First-principles data

At the r2SCAN with HSE06 band edges level, a S-on-Se antisite (S_Se) in GaPSeS₃ [No. 1] (at the chemical potential limit most favorable to the defect) shows a defect formation energy of the +1 charge state for E_F at the valence band edge of -0.06 eV, a defect formation energy of the 0 charge state for E_F at the valence band edge of -0.01 eV, a defect formation energy of the -1 charge state for E_F at the valence band edge of 3.30 eV and a defect formation energy of the -2 charge state for E_F at the valence band edge of 6.29 eV.

At the HSE06 level, CdSn₃O₄ (cadmium tin oxide) [No. 99] shows a calculated electronic band gap of 0.00 eV.

At the r2SCAN+D3(BJ) level, ordered Zr₂PSe₁.₅S₀.₅ [No. 6] ([100] axis strained uniaxially by -0.75%) shows a lowest zone-center optical phonon frequency (negative if imaginary) of 91.37 cm^-1.

At the HSE06 level, an Er dopant on a Li site (Er_Li) in cation-ordered rock-salt trilithium niobate shows a zero-phonon line (ZPL) for hole capture at q = +1 of 4.21 eV, a lattice relaxation energy for hole capture by the +1 charge state of 1.17 eV, a mean phonon energy ħω for hole capture at q = +1 of 75 meV, a lower-bound estimate of the Huang–Rhys parameter S for hole trapping in charge state +1 of 15.5, a classical activation energy for non-radiative capture of a hole by the defect with charge +1 of 1.97 eV and a PL peak position for radiative hole capture by the +1 charge state of 3.04 eV.

At the r2SCAN with HSE06 band edges level, an As dopant on a Se site (As_Se) in FeSbSe [No. 14] (at the chemical potential limit most favorable to the defect) (remark: Its formation energy is below zero at every Fermi level, so either the crystal takes up this defect in bulk, or a competing phase that would limit it isn't listed) shows a midgap formation energy of -0.22 eV.

According to PBEsol, MgLaY [I4mm] has a compression modulus of 38 GPa.

At the HSE06 + SOC level, CuS₂F [No. 20] shows an intrinsic Seebeck coefficient along the c axis at room temperature of -15 μV/K, an intrinsic Seebeck coefficient along the c axis at 600 K of -30 μV/K and an intrinsic Seebeck coefficient along the c axis at 900 K of -44 μV/K.

According to r2SCAN+U+rVV10, MnSn₂(BO₃)₂ [No. 12] (T = 300 K) has a lattice thermal conductivity κ_L of 3.3 W/(m·K), a k_L (no isotope scattering) of 3.3 W/(m·K), a κ_L at 100 nm grain size of 2.5 W/(m·K), a lattice contribution to the thermal diffusivity of 1.5 mm²/s, an isochoric heat capacity per unit volume of 2.17 MJ/(m³ K) and a heat-capacity-weighted anharmonic linewidth-to-frequency ratio in percent of 2.8.

At the r2SCAN with HSE06 band edges level, Be on Al's site in Mg3Al14O24 [Cm] (site 2a at 0.67 0 0.67) (remark: further charges may be stable) shows an emission linewidth at room temperature for electron capture by the 0 charge state of 0.86 eV.

At the r2SCAN with HSE06 band edges level, an Al-on-Si antisite (Al_Si) in NaAlSiO₄ [No. 29] (Wyck. 4a, frac. coords. 0.22 0.05 0.37, most defect-favoring growth limit) shows a defect formation energy of the +1 charge state for E_F at the valence band edge of 2.47 eV, a defect formation energy of the 0 charge state for E_F at the valence band edge of 2.25 eV and a defect formation energy of the -1 charge state for E_F at the valence band edge of 4.04 eV.

At the r2SCAN level, CaCu5P2 [Immm] shows a compression modulus of 114 GPa.

According to MACE-MPA-0+D3(BJ) (machine-learned potential), C₅H₁₁NO₂ [No. 14] (at 6 GPa) (remark: without LO-TO splitting) has a highest phonon wavenumber at q = 0 (without LO–TO splitting) of 3429 cm^-1.

According to r2SCAN, intermetallic V₆Ru₅Rh [No. 12] has a rhodium electric field gradient (V_zz) of 3.48 ×10²¹ V/m² and an EFG asymmetry (Rh) of 0.33.

According to r2SCAN, LaCePr₂N₄ (lanthanum cerium praseodymium nitride) [No. 10] has a total magnetic moment without the Pr 4f contribution of 0.56 μB per formula unit, a μ_0M excluding Pr 4f moments of 0.047 T and a percentage spin polarisation at E_F without the 4f moments of Pr of 74.

According to r2SCAN+rVV10, AgGe3Te4 [Pm] has a mean energy of the filled tellurium 5s states measured from the Fermi level of -11.34 eV, a Te 5p orbital occupancy per atom of 4.2 and a mean energy of the filled tellurium 5p states measured from the Fermi level of -2.98 eV.

At the rSCAN level, RuSi₂ (ruthenium silicide) [No. 58] (same cell size and shape as CoSi₂) shows a D(E) averaged from about 0.4 eV below to about 0.4 eV above E_F of 0.507 states/eV per atom.